## NaCl-type ErBi, holes in the valence band
DFT-HSE06 results
highest power factor normalised by the relaxation time at 300 K: 0.30 ×10¹⁰ W/(m K² s)
highest power factor normalised by the relaxation time at 600 K: 1.1 ×10¹⁰ W/(m K² s)
highest power factor normalised by the relaxation time at 900 K: 2.2 ×10¹⁰ W/(m K² s)

## BaMgZn2Si2 (space group P-3m1)
DFT-r2SCAN results
ε′(633 nm): 18
imaginary relative permittivity (2nk) at 633 nm: 18

## YCo4Ir intermetallic (space group P-6m2)
DFT-r2SCAN results
E_f: -0.2 eV per atom

## Ca2Mg2SnGe (space group Imma)
optB86b-vdW results
remark: doubtful: it includes the strain energy of another functional's geometry
E_f: -0.6 eV per atom

## LuGeTe3 (space group P-31m)
r2SCAN+rVV10 results
energy separation between the two highest valence bands: 0.00 eV

## Rb2Ag2BaCl6 (space group C2/m)
r2SCAN+rVV10 results
Rb 4p electron count per atom (filled states): 6.0
centroid of the occupied Rb 4p PDOS (E_VBM = 0): -9.46 eV
Ag 4d electron count per atom (filled states): 9.9
centroid of the occupied Ag 4d PDOS (E_VBM = 0): -1.89 eV
Ba 5p electron count per atom (filled states): 6.0
centroid of the occupied Ba 5p PDOS (E_VBM = 0): -11.29 eV

## Sc8IrPd2 intermetallic (space group C2/m)
DFT-r2SCAN results
shear modulus: 31.4 GPa
Young's modulus E: 84.2 GPa
Poisson's ratio: 0.34
mass density: 5.57 g cm⁻³
modulus of hydrostatic compression: 87.6 GPa
universal elastic anisotropy index: 0.24

## Zn8P8TeSe8S15 (space group P1)
r2SCAN+D4 results
mass density: 3.87 g cm⁻³
ΔE vs. competing phases: 27 meV/atom